Computed values

Pnma SrZrO3(010) on Fm-3m Au(100) / r2SCAN+rVV10 (remark: an idealized interface; this method failed its lab check) / inverse interface capacitance 1/Ci (ions frozen): -0.5 m²/F / frozen-ion interfacial contribution to the equivalent oxide thickness: -0.2 Å
cubic BaF2(111) on 1L GaSe / r2SCAN+rVV10 (remark: an idealized interface; this method failed its lab check) / inverse interface capacitance 1/Ci (ions frozen): 8.8 m²/F / frozen-ion interfacial contribution to the equivalent oxide thickness: 3.0 Å